DFT results

1. HfFeGe (space group P-62m): r2SCAN+DMFT at 600 K with a fixed double counting, paramagnetic, with an assumed rate for phonons resistivity at 600 K by DMFT 184 μΩ cm
2. full-Heusler Co2MnSb: r2SCAN+DMFT at 600 K with a fixed double counting, paramagnetic, with an assumed rate for phonons resistivity at 600 K by DMFT 141.3 μΩ cm, paramagnet's Seebeck coefficient at 600 K by DMFT -34 μV/K